Simulation summary

1. ZB InP, S$_\text{P}$-Va$_\text{In}$: HSE06 (remark: S_P–v_In can rearrange into a lower defect) net spin magnetic moment m$_{s}$ at defect charge -1 1 μ_B, net spin magnetic moment m$_{s}$ at defect charge -2 0 μ_B